Calculated properties

## CoNiGe (cobalt nickel germanide) (space group P6_3/mmc)
r2SCAN meta-GGA results
net magnetic moment: 0.00 μB/formula unit

## Co-Cu-In compound Co5CuIn6 (space group Cmmm)
TM results
remark: another spin order may be lower
net moment per formula unit: 3.32 μB

## Zr3CdO (zirconium cadmium oxide) (space group Pm-3m)
r2SCAN meta-GGA results
total spin moment: 0.00 μB per formula unit

## Ho2O2Te (holmium oxytelluride) (space group I4/mmm)
HSE06+D3 results
remark: 4f moments left out
total magnetic moment: 0.00 μB/formula unit

## Sc3S2 (space group R-3m)
DFT (PBEsol) results
net moment: 0.00 μB/formula unit

## Pb2P2Se6 (lead hexaselenohypodiphosphate) (space group P2_1/c)
r2SCAN meta-GGA results
net magnetic moment: 0.00 μB per formula unit

## SrCa2CdO4 (strontium calcium cadmium oxide) (space group R-3m)
r2SCAN meta-GGA results
magnetic moment: 0.00 μB per formula unit

## Dy-Ga compound DyGa (space group Cmcm)
DFT (PBE) results
remark: 4f moments left out
total magnetic moment per formula unit: 0.00 μB

## Co2Ag3Ni3 (space group Amm2)
HSE06 hybrid DFT results
remark: another spin order may be lower
total magnetic moment per formula unit: 6.29 μB

## cubic VPbO3
WC results
remark: doubtful: the k-mesh, or the interpolation on it, may be too coarse
total magnetic moment: 0.38 μB per formula unit

## V-Pt compound VPt3 (space group Fmmm)
HSE06 hybrid DFT results
remark: another spin order may be lower
net magnetic moment: 1.22 μB/formula unit

## Al6PtNiCo2Rh2 (space group Imm2)
r2SCAN meta-GGA results
remark: another spin order may be lower
total magnetic moment: 2.53 μB/formula unit

## Gd2CF2 (space group P-3m1)
r2SCAN meta-GGA results
net magnetic moment per f.u.: 0.00 Bohr magnetons

## Mn2SeTe (space group P-6m2)
DFT (PBEsol) results
magnetic moment: 0.00 μB/formula unit

## V4Mn2Ni3O18 (space group P-1)
PBE+U results
remark: another spin order may be lower
magnetic moment: 10.0 μB/formula unit

## Zn4SI6 (space group F-43m)
r2SCAN+rVV10 results
total spin moment: 0.00 μB/formula unit

## KNdS2O8 (space group P-1)
r2SCAN+rVV10 results
remark: 4f moments left out
magnetic moment: 0.00 μB per formula unit

## Ag3Cs3I2Br4 (space group I-4m2)
r2SCAN+rVV10 results
magnetic moment: 0.00 μB per formula unit

## MgNb6O16 (magnesium niobium oxide) (space group Pm)
r2SCAN meta-GGA results
total spin moment per formula unit: 0.00 μB

## low-cristobalite aluminium phosphate
r2SCAN+U results
magnetic moment: 0.00 μB/formula unit

## Th2IrPt3Ge4 (thorium iridium platinum germanide) (space group P4mm)
r2SCAN meta-GGA results
magnetic moment per formula unit: 0.00 μB

## ZnMn6SiC2 (space group Fm-3m)
r2SCAN meta-GGA results
total spin moment per formula unit: 0.00 μB

## In4AsP3 (space group Amm2)
r2SCAN+rVV10 results
total magnetic moment: 0.00 μB per formula unit

## Mn3SiTe4 (space group I-42m)
DFT (PBEsol) results
remark: not the ground state
magnetic moment per formula unit: 13.01 μB